With r2SCAN+rVV10 shifted to the HSE06 gap, we obtain for TlLuSe2 in R-3m a calculated blueshift of the absorption onset from the bandgap of 1.53 eV, a photon energy at which the direct absorption coefficient reaches 10 μm⁻¹ of 3.43 eV, a direct-transition absorption coefficient α(589 nm) of 0.00 per μm and an ideal solar conversion efficiency of a 0.5 micron thick PV cell without phonon-assisted absorption of 2.8 %.